Crystal & Space group & Case & Method & Result \\
\hline
K4CdCl6 (tetrapotassium cadmium hexachloride) & R-3c, rhombohedral & (10-11) facet, top layer K, then Cl, from the bulk band edges & HSE06 & surface electron affinity χ 1.69 eV \\
SrAg2MgF6 & P21/c & - & r²SCAN & elastic modulus c44 23.3 GPa; elastic modulus c55 16.0 GPa; elastic modulus c66 28.5 GPa; elastic modulus c15 1.8 GPa; elastic modulus c25 7.1 GPa; elastic modulus c35 -8.4 GPa \\
AlSiO2(BO3) & P-1 & - & r²SCAN+rVV10 & mass density 3.08 g/cm³; energy of cohesion 6.61 eV per atom \\
Ca2Sn2Bi3 & C2/m, monoclinic & - & r²SCAN+rVV10 & average atomic basin volume of calcium from Bader analysis 15.7 Å³; average atomic basin volume of tin from Bader analysis 35.2 Å³; average atomic basin volume of bismuth from Bader analysis 41.4 Å³ \\